Li₅AgH₄At₂ [C222]
functional: r2SCAN+D3(BJ)-ATM
volume of the conventional unit cell (24 atoms): 373.9 Å³

VCrPd₆ [P4/mmm]
functional: r2SCAN
unit cell volume: 117.4 Å³
number of formula units Z: 1
volume per atom: 14.68 Å³